DFT results

Calculations on tetragonal CsAuCl₃ perovskite [I4/mmm] with BLYP yield a cell volume V (Z = 4) of 727.8 Å³.

With r²SCAN, we obtain for NiPdIr4Si4 [C2/m] a cell volume V (20 atoms) of 278.0 Å³.

With r²SCAN, we obtain for Li₂CaPuO₆ [R-3] a cell volume V (hexagonal axes) of 379.8 Å³, a number of formula units Z of 3 and a volume per atom of 12.66 Å³.

With r²SCAN, we obtain for BaCdO2 [I-42d] a cell volume V (16 atoms) of 293.8 Å³ and a volume per atom of 18.36 Å³.

With r2SCAN+D3, we obtain for TiNF [Pmmn] a cell volume V of 68.04 Å³ and a number of formula units Z of 2.

Calculations on Rb₂PbCeSe₄ [P2/m] with r2SCAN+rVV10 yield a cell volume V (Z = 1) of 258.4 Å³.

Calculations on NbOI₂ [C2/m] with HSE06+D3 yield a cell volume V of 437.3 Å³ and a number of atoms in the cell of 16.

Calculations on TiWTe₈ [P422] with GGA-PBEsol yield a cell volume V of 280.0 Å³ and a number of formula units Z of 1.

With vdW-DF2, we obtain for MgSiNi₃ [Pm-3m] a cell volume V (Z = 1) of 81.11 Å³.

With GGA-PBEsol, we obtain for Au₇Ag₂ [P-31m] a cell volume V (Z = 1) of 152.0 Å³ and a volume per atom of 16.89 Å³.

Calculations on LuBiTe₃ [R3m] with rev-vdW-DF2 yield a cell volume V (hexagonal axes) of 503.4 Å³ and a number of formula units Z of 3.

Calculations on LiTlSb₂ [P4/mmm] with r²SCAN yield a cell volume V of 102.8 Å³ and a number of formula units Z of 1.